First-principles data

Au4 Ge3 In1 Sr2 [P4̄m2] by DFT (r2SCAN) => nearest-neighbour bond length d(Au–Ge) 2.52 Å, nearest-neighbour bond length d(Au–In) 2.75 Å, nearest-neighbour bond length d(Sr–Ge) 3.41 Å
Ti4Cr2Zn3C3 [C2/c] by DFT (r2SCAN) => nearest-neighbour bond length d(Cr–C) 1.97 Å, nearest-neighbour bond length d(Ti–C) 2.09 Å, nearest-neighbour Zn–Zn distance 2.58 Å
Br6 H1 Np1 [C2/m] by r2SCAN+rVV10 => nearest-neighbour bond length d(H–Br) 1.71 Å, nearest-neighbour bond length d(Np–Br) 2.63 Å
Ce2 Cl12 In5 [C2/m] by r2SCAN+U => nearest-neighbour bond length d(In–Cl) 2.72 Å, nearest-neighbour bond length d(Ce–Cl) 2.82 Å
monoclinic double perovskite Sr₂HoSbO₆ by DFT (r2SCAN) => nearest-neighbour bond length d(Sb–O) 1.99 Å, nearest-neighbour bond length d(Ho–O) 2.21 Å, nearest-neighbour bond length d(Sr–O) 2.54 Å
Br5 Ca5 Ga1 [C2/m] by r2SCAN+rVV10 => nearest-neighbour bond length d(Ca–Ga) 2.82 Å, nearest-neighbour bond length d(Ca–Br) 2.98 Å
LuFe6Ge6 [P6/mmm] by DFT (r2SCAN) => nearest-neighbour bond length d(Fe–Ge) 2.51 Å, nearest-neighbour Ge–Ge distance 2.53 Å, nearest-neighbour bond length d(Lu–Ge) 2.80 Å
Ce1 Cl8 Cu1 Na2 [P1̄] by r2SCAN+U+rVV10 => nearest-neighbour bond length d(Cu–Cl) 2.25 Å, nearest-neighbour bond length d(Ce–Cl) 2.59 Å, nearest-neighbour bond length d(Na–Cl) 2.72 Å
Fr1 Sb2 [C2/m] by r2SCAN+rVV10 => nearest-neighbour Sb–Sb distance 2.84 Å, nearest-neighbour bond length d(Fr–Sb) 4.00 Å
Ag4 Au1 Zn3 [Pmm2] by DFT (r2SCAN) => nearest-neighbour Zn–Zn distance 2.55 Å, nearest-neighbour bond length d(Au–Zn) 2.59 Å, nearest-neighbour bond length d(Ag–Zn) 2.64 Å
F6 Ge1 Li2 Zn1 [R3] by DFT (r2SCAN) => nearest-neighbour bond length d(Li–F) 1.87 Å, nearest-neighbour bond length d(Zn–F) 2.05 Å, nearest-neighbour bond length d(Ge–F) 2.16 Å
O6 Sc3 V1 [R3̄] by r2SCAN+U => nearest-neighbour bond length d(V–O) 2.00 Å, nearest-neighbour bond length d(Sc–O) 2.05 Å
Mo1 Rb2 S4 [Pnma] by r2SCAN+rVV10 => nearest-neighbour bond length d(Mo–S) 2.18 Å, nearest-neighbour bond length d(Rb–S) 3.26 Å
Fe1 Ti8 Zn3 [P4/mmm] by DFT (r2SCAN) => nearest-neighbour bond length d(Ti–Fe) 2.57 Å, nearest-neighbour bond length d(Ti–Zn) 2.75 Å
C₁₀H₂N₄O₈Pb₃ [C2/c] by r2SCAN+rVV10 => nearest-neighbour bond length d(C–H) 1.08 Å, nearest-neighbour bond length d(C–O) 1.24 Å, nearest-neighbour bond length d(C–N) 1.33 Å, nearest-neighbour bond length d(Pb–N) 2.36 Å, nearest-neighbour bond length d(Pb–O) 2.43 Å
Rb4La3PuO8 [R-3m] by r2SCAN+U => nearest-neighbour bond length d(Pu–O) 2.42 Å, nearest-neighbour bond length d(La–O) 2.45 Å, nearest-neighbour bond length d(Rb–O) 2.97 Å